Computed values

Crystal & Symmetry & Functional & Bare plasma frequency ωpl [eV] & Fermi-surface rms average of vF [×10⁵ m/s] & λ × ρ0 [×10⁻¹⁶ Ω m²] & min. plasma freq. [eV] & Maximum plasma energy ħω_p [eV] & ρ0λ along the best axis [×10⁻¹⁶ Ω m²] \\
\hline
RaSrPdO2F2 & I4mm & r²SCAN & 1.67 & 2.67 & 73.6 & 0.02 & 2.05 & 49.1 \\
HfZr2Ni2AuZn3 & Amm2 & r²SCAN & 3.49 & 3.69 & 15.8 & 2.32 & 4.99 & 8.41 \\
trigonal Be8 Ru3 Ti1 & P3m1 & r²SCAN & 3.19 & 3.10 & 15.6 & 2.39 & 3.53 & 12.9 \\
orthorhombic Al3 Pd4 Sc2 & Cmce & r²SCAN & 3.23 & 3.69 & 19.2 & 2.99 & 3.37 & 18.0 \\